compound	space group	system	method	remark	result
tetragonal intermetallic Ni2PtMn	P4/mmm, no. 123	in the unit cell of Ni2PtPd	MACE-MPA-0 (machine-learned potential)	-	lowest optical phonon at the zone centre (negative if imaginary) 131.4 cm⁻¹
rhombohedral calcium bismuth iodide (Ca2BiI)	R-3m, no. 166	-	DFT-PBEsol	-	volume 34.4 Å³/atom
triclinic Rh4BiP3S4	P1, no. 1	P1 configuration, 42% heteroatomic pairs	DFT-PBEsol	-	electron effective mass 1.69 m_e
BaTe2	C2/m	-	r²SCAN+rVV10 shifted to the HSE06 gap	-	calculated onset above band gap 0.13 eV; onset of direct absorption at 10 per μm 1.83 eV; efficiency of an ideal solar cell 0.5 μm thick by direct absorption 19.0 %
tetragonal intermetallic TiMnCu4Zn2	P4/mmm, no. 123	-	DFT-r2SCAN	-	log moment slope with log volume 0.41; hydrostatic bulk modulus 132 GPa
cubic spinel CuIn5S8	-	at 300 kelvin	DFT-r2SCAN	-	median free path (heat carriers) 68 nm; median speed (heat carriers) 2.2 km/s; median lifetime (heat carriers) 24 ps
spinel Sn3N4	Fd-3m	C on N's site	r²SCAN with HSE06 band edges	-	zero phonon line (hole capture at charge -1) 1.26 eV; relaxation energy (hole capture at charge -1) 0.33 eV; mean phonon energy (hole capture at charge -1) 45 meV; lower bound on the Huang Rhys factor (hole capture at charge -1) 7.3; classical barrier to nonradiative capture (hole capture at charge -1) 0.66 eV; emission peak if radiative (hole capture at charge -1) 0.93 eV
Ba2YRhO6	Fm-3m	-	DFT-r2SCAN	-	formation energy -2.57 eV/atom
wolframite-type InNbO4	-	Nb_i	DFT-HSE06	-	transition level above valence band (+2/+1) 3.47 eV; transition level below conduction band (+2/+1) 1.40 eV; transition level above valence band (+1/0) 3.95 eV; transition level below conduction band (+1/0) 0.93 eV; transition level above valence band (0/-1) 4.30 eV; transition level below conduction band (0/-1) 0.57 eV
triclinic MoSb2O6	P-1, no. 2	(100) slab, outermost layer Sb, subsurface O and O, from the bulk band edges	DFT-r2SCAN	-	surface electron affinity 4.13 eV
orthorhombic magnesium iron aluminum oxide (Mg14FeAlO16)	Pmmm, no. 47	-	DFT-HSE06	-	calculated band gap 1.21 eV
monoclinic calcium cobalt oxide (Ca6Co5O15)	C2, no. 5	-	r²SCAN+U	-	calculated band gap 1.39 eV
Ca2Au2Zn	Immm	-	DFT-r2SCAN	-	absorption of a small sphere in water (400 to 700 nm) 32 μm²/μm³; absorption of a small sphere in water (700 to 1350 nm) 4.9 μm²/μm³
SnAl2O4	Ama2	neutral Cu interstitial, 42-atom cell	DD-RSH-CAM	-	calculated widest gap near the Fermi level 3.179 eV; calculated gap between filled and empty levels 1.974 eV; net spin moment of the cell 1 μB; largest spin moment on one atom 0.136 μB
trigonal strontium scandium tin oxide (Sr3ScSn2O9)	P-3m1, no. 164	-	DFT-r2SCAN	-	magnetisation 0.057 T; spin polarisation at Fermi level -77 %
orthorhombic cesium gold zinc selenide (CsAuZnSe2)	Cmme, no. 67	Al_Zn, dopant: Al, 12.5%	r²SCAN+D4	-	calculated widest gap near the Fermi level 2.190 eV; calculated gap between filled and empty levels 0.000 eV
Cu2HgSnTe4	I-42m	Br substituting for Te, 1 in 16	DFT-HSE06	-	substitution energy 0.27 eV
a-SiO2/largely crystalline HfO2 with a dipole layer of mixed oxide, 50% Gd plus 50% P	-	-	DFT-r2SCAN	a learned potential made the glass	threshold shift -0.364 V; added thickness 3.275 Å; energy per cation from its crystalline oxide -0.752 eV
Ni6Be5B	Cmmm	-	DFT-r2SCAN	-	colour CIELAB (L*) 79; colour CIELAB (a*) -1; colour CIELAB (b*) 4; colour CIELAB (C*) 4
SrAgO2	Cmmm	-	DFT-HSE06	-	density of states within about 0.2 eV of the Fermi level 0.069 states/eV per atom
Sc8Ru2Ga	Imm2	-	DFT-r2SCAN	metallic, and in good metals electrons carry most of the heat	bulk over shear modulus 2.98; longitudinal sound speed 5.14 km/s; transverse sound speed 2.47 km/s; mean sound speed 2.78 km/s; Debye temperature 302 K; minimum lattice thermal conductivity 0.75 W/(m K)
1T-PtS2	-	V_Pt, defect formation energy minimized over growth conditions	r²SCAN+rVV10 with HSE06 band edges	-	formation energy with Fermi level in mid gap 2.92 eV
hexagonal Fr3OBr	P63/mmc, no. 194	-	DFT-PBEsol	-	formation energy -1.34 eV/atom
orthorhombic zinc aluminum sulfide (ZnAl4S7)	Pmn21, no. 31	-	r²SCAN+rVV10	-	bulk modulus 29 GPa
rhombohedral Ni2InSbO6	R3, no. 146	at 300 kelvin	r²SCAN+U	-	frequency below which heat is carried in 100 nm grains (50%) 90 cm-1; frequency below which heat is carried in 100 nm grains (90%) 188 cm-1
tetragonal intermetallic Ru2HfIn	P4/mmm, no. 123	Mössbauer hyperfine parameters of 99Ru	DFT-r2SCAN	-	isomer shift against Ru metal (Ru) -0.46 mm/s; quadrupole coupling (Ru) -0.38 mm/s; field gradient Vzz (Ru) -4.91 ×10²¹ V/m²; field gradient's asymmetry (Ru) 0.23
tetragonal ordered Sn0.25Ge0.75	P-4m2, no. 115	-	DFT-r2SCAN	-	resistivity times mean free path along worst axis 532 ×10⁻¹⁶ Ω m²
Cu3In4	Cmmm	-	DFT-PBEsol	-	formation energy 0.08 eV/atom
orthorhombic intermetallic MoRh	Cmmm, no. 65	in the unit cell of VRh	r²SCAN+D3(BJ)	-	density of states within about 0.2 eV of the Fermi level 0.813 states/eV per atom; mean Fermi velocity 3.793 10⁵ m/s
Cs3La2DyS6	C2/m	-	r²SCAN+rVV10 shifted to the HSE06 gap	-	refractive index at long wavelengths 2.15; electronic permittivity 4.62; refractive index at 589 nm 2.25; birefringence at long wavelengths 0.071; birefringence at 589 nm 0.088; Abbe number 15
Sn(100)/SiTe2(0001) interface	-	-	r²SCAN+rVV10	-	work of separation 0.574 J/m²; shortest distance across 3.19 Å; contact potential -0.875 eV
monoclinic yttrium chloride (YCl3)	C2/m, no. 12	-	r²SCAN+rVV10	-	vibrational free energy (50 K) 29 meV/atom; vibrational free energy (100 K) 23 meV/atom; vibrational free energy (200 K) 0.0 meV/atom; vibrational free energy (298 K) -33 meV/atom; vibrational free energy (600 K) -180 meV/atom; vibrational free energy (1000 K) -433 meV/atom